{"compound": "InP", "method": "HSE06@PBE", "theoretical band gap [eV]": 1.33, "experimental value": "band gap = 1.34 eV (298 K)"}